DFT results

BaBe3O4 (P-62c) by r2SCAN, on the structure from r2SCAN -> ε_∞ (r2SCAN) 3.18
PdAsP (P-1) by r2SCAN, on the structure from r2SCAN+rVV10 -> ε_∞ (r2SCAN) 20.12